First-principles data

Calculations on Ta on Hf's site next to Y on Hf's site in HfO2 in Pca21 with HSE06 hybrid DFT (remark: the host may rearrange around Y_Hf(+1)) yield a binding energy (positive if they attract) (Fermi level at the host's own trapped hole's level) of -0.02 eV.